Heusler MnCo<sub>2</sub>Si by PET-OMat-S (machine-learned potential) → lowest optical phonon at the zone centre (negative if imaginary) 242.0 cm⁻¹